r2SCAN+rVV10 gives C5OsSe5 (space group C2/c, No. 15) a unit cell volume of 1124 Å³, a number of atoms in the cell of 44 and a volume per atom of 25.54 Å³. r2SCAN+U gives NaCo4O5 (space group Pm, No. 6) a unit cell volume (Z = 2) of 191.0 Å³ and a volume per atom of 9.550 Å³. PET-OMAD-S (machine-learned potential) predicts that RuCo3Si8 (space group R-3m, No. 166) has a unit cell volume (hexagonal axes) of 469.3 Å³ and a number of atoms in the cell of 36. r²SCAN gives ordered Hf1.5Zr0.5Pd (space group P4mm, No. 99) a unit cell volume of 116.3 Å³ and a number of atoms in the cell of 6. r²SCAN gives Cs3RbSr2Ca2As4 (space group Fmm2) a unit cell volume of 1866 Å³ and a number of atoms in the cell of 48. r2SCAN+rVV10 gives Cr5S3Cl4 (space group P1, No. 1) a unit cell volume (Z = 1) of 230.6 Å³. r²SCAN predicts that Lu(SeO3)F (space group P21/m) has a unit cell volume of 191.5 Å³ and a number of formula units Z of 2. r²SCAN predicts that V2Ru5AlB2 (space group P4/mbm, No. 127) has a unit cell volume of 240.8 Å³ and a number of atoms in the cell of 20. r2SCAN+rVV10 gives Ca2AlSiH2 (space group R3m) a unit cell volume (hexagonal axes) of 332.6 Å³ and a number of formula units Z of 3. GGA-PBE predicts that Cd3AlGaSnO8 (space group Cm, No. 8) has a unit cell volume (28 atoms) of 365.7 Å³ and a volume per atom of 13.06 Å³. rev-vdW-DF2 predicts that TiGe2OF6 (space group C2, No. 5) has a unit cell volume (Z = 2) of 319.4 Å³. r²SCAN gives Sr2CoTiO6 (space group P4/mbm, No. 127) a unit cell volume of 227.6 Å³, a number of atoms in the cell of 20 and a volume per atom of 11.38 Å³. r²SCAN predicts that fcc Ni has a unit cell volume (4 atoms) of 42.16 Å³. r²SCAN gives Cu4Hg2Si2Te5S3 (space group P1, No. 1) a unit cell volume of 397.4 Å³ and a number of formula units Z of 1. LDA gives LiCu2VSeS3 (space group Cm) a unit cell volume of 321.4 Å³ and a number of atoms in the cell of 16. GGA-PBE gives K2NiPtF6 (space group Fm-3m, No. 225) a unit cell volume of 602.8 Å³, a number of formula units Z of 4 and a volume per atom of 15.07 Å³.